Computed values

According to DFT (r2SCAN), orthorhombic GaCaAs (#63) has a Drude plasma frequency of 1.14 eV, a Fermi-surface rms average of vF of 5.39 ×10⁵ m/s, a resistivity–mean free path product (ρλ) of 212 ×10⁻¹⁶ Ω m², a minimum plasma energy ħω_p of 0.75 eV, a Drude plasma energy (maximum over directions) of 1.64 eV and a product of resistivity and electron mean free path along the most favourable axis of 111 ×10⁻¹⁶ Ω m². According to DFT (r2SCAN), tetragonal Zn4Cu8Sc (#139) has a Drude plasma frequency of 5.73 eV, a Fermi-surface rms average of vF of 6.68 ×10⁵ m/s, a resistivity–mean free path product (ρλ) of 10.6 ×10⁻¹⁶ Ω m², a minimum plasma energy ħω_p of 5.25 eV, a Drude plasma energy (maximum over directions) of 5.95 eV and a product of resistivity and electron mean free path along the most favourable axis of 9.84 ×10⁻¹⁶ Ω m². At the DFT (r2SCAN) level, cubic ZnPdScY (#216) shows a Drude plasma frequency of 4.69 eV, a Fermi-surface rms average of vF of 5.48 ×10⁵ m/s and a resistivity–mean free path product (ρλ) of 12.7 ×10⁻¹⁶ Ω m². At the r2SCAN+rVV10 level, rhombohedral YbCaAsCl (#160) shows a Drude plasma frequency of 0.83 eV, a Fermi-surface rms average of vF of 1.58 ×10⁵ m/s, a resistivity–mean free path product (ρλ) of 195 ×10⁻¹⁶ Ω m², a minimum plasma energy ħω_p of 0.78 eV, a Drude plasma energy (maximum over directions) of 0.86 eV and a product of resistivity and electron mean free path along the most favourable axis of 178 ×10⁻¹⁶ Ω m². At the DFT (r2SCAN) level, triclinic Au4Pd7Ca (#2) shows a Drude plasma frequency of 4.05 eV, a Fermi-surface rms average of vF of 5.65 ×10⁵ m/s, a resistivity–mean free path product (ρλ) of 18.9 ×10⁻¹⁶ Ω m², a minimum plasma energy ħω_p of 3.46 eV, a Drude plasma energy (maximum over directions) of 4.63 eV and a product of resistivity and electron mean free path along the most favourable axis of 15.2 ×10⁻¹⁶ Ω m². At the DFT (r2SCAN) level, hexagonal AlPuSiH (#187) shows a Drude plasma frequency of 0.57 eV, a Fermi-surface rms average of vF of 2.02 ×10⁵ m/s, a resistivity–mean free path product (ρλ) of 317 ×10⁻¹⁶ Ω m², a minimum plasma energy ħω_p of 0.48 eV, a Drude plasma energy (maximum over directions) of 0.61 eV and a product of resistivity and electron mean free path along the most favourable axis of 300 ×10⁻¹⁶ Ω m². At the DFT (r2SCAN) level, Ca3Au5Ga6 (Pmmn) shows a Drude plasma frequency of 4.07 eV, a Fermi-surface rms average of vF of 5.99 ×10⁵ m/s, a resistivity–mean free path product (ρλ) of 19.1 ×10⁻¹⁶ Ω m², a minimum plasma energy ħω_p of 2.95 eV, a Drude plasma energy (maximum over directions) of 5.29 eV and a product of resistivity and electron mean free path along the most favourable axis of 11.6 ×10⁻¹⁶ Ω m². According to DFT (r2SCAN), hexagonal SnTiNi2 (#194) has a Drude plasma frequency of 3.02 eV, a Fermi-surface rms average of vF of 2.40 ×10⁵ m/s, a resistivity–mean free path product (ρλ) of 15.4 ×10⁻¹⁶ Ω m², a minimum plasma energy ħω_p of 2.29 eV, a Drude plasma energy (maximum over directions) of 3.32 eV and a product of resistivity and electron mean free path along the most favourable axis of 13.4 ×10⁻¹⁶ Ω m². At the DFT (r2SCAN) level, tetragonal Pt2Zr3Hf (#99) shows a Drude plasma frequency of 4.95 eV, a Fermi-surface rms average of vF of 6.27 ×10⁵ m/s, a resistivity–mean free path product (ρλ) of 12.9 ×10⁻¹⁶ Ω m², a minimum plasma energy ħω_p of 4.42 eV, a Drude plasma energy (maximum over directions) of 5.20 eV and a product of resistivity and electron mean free path along the most favourable axis of 11.8 ×10⁻¹⁶ Ω m². According to DFT (r2SCAN), TiMn3Co4 (Im-3m) has a Drude plasma frequency of 4.18 eV, a Fermi-surface rms average of vF of 4.05 ×10⁵ m/s, a resistivity–mean free path product (ρλ) of 12.5 ×10⁻¹⁶ Ω m² and a spin polarization P of the electric current of 78 %. At the DFT (r2SCAN) level, CaRhB4 (Cmmm) shows a Drude plasma frequency of 2.90 eV, a Fermi-surface rms average of vF of 5.15 ×10⁵ m/s, a resistivity–mean free path product (ρλ) of 31.5 ×10⁻¹⁶ Ω m², a minimum plasma energy ħω_p of 2.69 eV, a Drude plasma energy (maximum over directions) of 3.18 eV and a product of resistivity and electron mean free path along the most favourable axis of 26.8 ×10⁻¹⁶ Ω m². At the r2SCAN+rVV10 level, monoclinic UAgNa2Se4 (#10) shows a Drude plasma frequency of 1.20 eV, a Fermi-surface rms average of vF of 1.70 ×10⁵ m/s, a resistivity–mean free path product (ρλ) of 65.7 ×10⁻¹⁶ Ω m², a minimum plasma energy ħω_p of 0.36 eV, a Drude plasma energy (maximum over directions) of 1.49 eV and a product of resistivity and electron mean free path along the most favourable axis of 44.4 ×10⁻¹⁶ Ω m². At the DFT (r2SCAN) level, hexagonal Bi2InZr6 (#189) shows a Drude plasma frequency of 2.08 eV, a Fermi-surface rms average of vF of 3.51 ×10⁵ m/s, a resistivity–mean free path product (ρλ) of 40.8 ×10⁻¹⁶ Ω m², a minimum plasma energy ħω_p of 1.45 eV, a Drude plasma energy (maximum over directions) of 2.97 eV and a product of resistivity and electron mean free path along the most favourable axis of 20.8 ×10⁻¹⁶ Ω m². According to r2SCAN+rVV10, hexagonal Bi3CuLa5 (#193) has a Drude plasma frequency of 2.27 eV, a Fermi-surface rms average of vF of 2.76 ×10⁵ m/s, a resistivity–mean free path product (ρλ) of 29.3 ×10⁻¹⁶ Ω m², a minimum plasma energy ħω_p of 1.59 eV, a Drude plasma energy (maximum over directions) of 3.23 eV and a product of resistivity and electron mean free path along the most favourable axis of 15.7 ×10⁻¹⁶ Ω m². At the DFT (r2SCAN) level, L12 TiAl3 (Pm-3m) shows a Drude plasma frequency of 6.05 eV, a Fermi-surface rms average of vF of 6.37 ×10⁵ m/s and a resistivity–mean free path product (ρλ) of 9.38 ×10⁻¹⁶ Ω m². At the DFT (r2SCAN) level, YAuGa3 (I-4m2) shows a Drude plasma frequency of 4.50 eV, a Fermi-surface rms average of vF of 9.10 ×10⁵ m/s, a resistivity–mean free path product (ρλ) of 23.1 ×10⁻¹⁶ Ω m², a minimum plasma energy ħω_p of 3.29 eV, a Drude plasma energy (maximum over directions) of 5.00 eV and a product of resistivity and electron mean free path along the most favourable axis of 20.0 ×10⁻¹⁶ Ω m².